At the HISS level, ZnSnSe (P3m1) shows a conventional cell volume of 67.64 Å³ and a number of atoms in the cell of 3. According to r2SCAN, tetragonal actinium oxybromide (AcOBr) (P4/nmm) has a unit cell volume of 141.0 Å³ and a number of formula units Z of 2. According to PET-OMat-S (machine-learned potential), monoclinic PbSn4ZnSe6 (P2/m) has a unit-cell volume of 325.3 Å³ and a number of atoms in the cell of 12. According to PBEsol, tetragonal Sr3In2O6 (I4/mmm) has a cell volume (Z = 2) of 343.7 Å³. According to r2SCAN, rhombohedral BaNi2Ir (R3m) has a unit-cell volume (hexagonal axes) of 252.7 Å³ and a number of atoms in the cell of 12. According to r2SCAN+rVV10, MgGa2H8 (P-3m1) has a cell volume V of 132.4 Å³ and a number of atoms in the cell of 11. According to PBEsol, CuRhS2 (P-3m1) has a conventional cell volume of 58.45 Å³ and a number of formula units Z of 1. According to r2SCAN, trigonal LaCuCdAs2 (P3m1) has a conventional cell volume (Z = 1) of 116.4 Å³. At the r2SCAN+U level, monoclinic KMgFe(PO4)2 (P21/c) shows a conventional cell volume of 669.2 Å³ and a number of formula units Z of 4. At the r2SCAN+D4 level, monoclinic C2H6O2Se (C2/c) shows a unit cell volume (44 atoms) of 427.7 Å³. According to PET-OMAD-S (machine-learned potential), Mo2GaSi (P63/mmc) has a cell volume of 126.3 Å³, a number of formula units Z of 2 and a volume per atom of 15.79 Å³. At the LDA level, hexagonal NiSe (P63/mmc) shows a volume of the conventional unit cell of 57.50 Å³ and a number of formula units Z of 2.